DyGdO8V2 [I-4m2, tetragonal] / r2SCAN / unit-cell volume 324.8 Å³ / number of atoms in the cell 24
Ge3Si11 [R3m, rhombohedral] / revTPSS / cell volume V (hexagonal axes) 869.5 Å³ / number of formula units Z 3
InZr3S6 [P21/m] / r2SCAN / unit cell volume 432.8 Å³ / number of atoms in the cell 20
ordered In0.6Al0.4P0.8As0.2 [R3m, rhombohedral] / GFN1-xTB (tight binding) / volume of the unit cell (hexagonal axes) 731.0 Å³ / number of atoms in the cell 30 / volume per atom 24.37 Å³
wurtzite SZn / WC / conventional cell volume (4 atoms) 78.55 Å³ / volume per atom 19.64 Å³
GeTe [P63/mmc, hexagonal] / WC / volume of the conventional unit cell 108.6 Å³ / number of atoms in the cell 4
NaOH·H2O [Pbca, orthorhombic] / r2SCAN+rVV10 / unit-cell volume 408.5 Å³ / number of atoms in the cell 48
gamma-CuI [F-43m, cubic] / rSCAN / cell volume (8 atoms) 221.6 Å³
Cu2HfSc3 [P4/mmm, tetragonal] / optPBE-vdW / conventional cell volume (Z = 1) 115.4 Å³
Mo2V2C3 [R3m] / r2SCAN / conventional cell volume (hexagonal axes, 21 atoms) 220.5 Å³
Ba3Nb2O9Sn [P4/mmm, tetragonal] / PBEsol / cell volume (Z = 1) 205.9 Å³
ZnTiTeO6 [P321] / r2SCAN / unit-cell volume (27 atoms) 291.6 Å³ / volume per atom 10.80 Å³
CaF6Rb2V [Fm-3m, cubic] / r2SCAN+U / conventional cell volume 640.4 Å³ / number of atoms in the cell 40 / volume per atom 16.01 Å³
Bi8In3IrO28Ta4 [P1, triclinic] / HSE06 / unit cell volume 628.8 Å³ / number of formula units Z 1
O9Sc2Se3 [P63/m, hexagonal] / r2SCAN+rVV10 / unit cell volume 424.2 Å³ / number of formula units Z 2
Br2Te [P42/mnm, tetragonal] / r2SCAN+D3(BJ) / cell volume 254.1 Å³ / number of atoms in the cell 6 / volume per atom 42.34 Å³
Ba2CaO6W [I4/m, tetragonal] / r2SCAN / volume of the unit cell 296.6 Å³ / number of formula units Z 2
CrS2Se2Ta [P3m1, trigonal] / r2SCAN+rVV10 / unit cell volume (Z = 1) 115.7 Å³ / volume per atom 19.28 Å³
GaSiTaZn [I-4m2, tetragonal] / r2SCAN / unit-cell volume 118.8 Å³ / number of formula units Z 2
KCrO2 [Cmcm] / PBEsol / unit cell volume (Z = 4) 186.3 Å³
B1 CdSe / LDA / conventional cell volume 171.7 Å³ / number of formula units Z 4 / volume per atom 21.46 Å³
HgMgS2 [R3m, rhombohedral] / PET-OMAD-S (machine-learned potential) / volume of the conventional unit cell (hexagonal axes) 286.2 Å³ / number of formula units Z 3 / volume per atom 23.85 Å³
BiRh3S6 [P-31c, trigonal] / r2SCAN+rVV10 / cell volume V 415.4 Å³ / number of formula units Z 2
Be2Al2O5 [C2/m] / HSE06 / conventional cell volume 298.4 Å³ / number of atoms in the cell 36 / volume per atom 8.290 Å³